Calculated properties

crystal & space group & theory & result \\
\hline
Y$_{2}$Au intermetallic & Pnma & PET-OMAD-S (machine-learned potential) & unit-cell volume 304.5 Å³; number of atoms in the cell 12 \\
In2MgSeSTe2 & Cm & MACE-MPA-0+D3(BJ) (machine-learned potential) & unit cell volume 432.8 Å³; number of atoms in the cell 14 \\